First-principles data

Compound, Space group, Functional, Interband imaginary permittivity ε″ at 3 eV, Interband imaginary permittivity ε″ at 5 eV
Al2Ni4Y2La, "C2/m, no. 12", r²SCAN, 12, 5.3